Compound	Symmetry	Functional	Result
Al3YN4	Pm-3m	DFT (PBEsol)	unit cell volume 82.39 Å³; number of formula units Z 1
Nb3AsN	Cmcm	r2SCAN meta-GGA	unit cell volume 291.2 Å³; number of formula units Z 4; volume per atom 14.56 Å³
Ag5GaTa2	P-4m2	DFT-LDA	unit cell volume 128.1 Å³; number of formula units Z 1; volume per atom 16.01 Å³
Cd3Zn2Te5	Cm	Stillinger-Weber (force field)	unit cell volume 632.2 Å³; number of atoms in the cell 20; volume per atom 31.61 Å³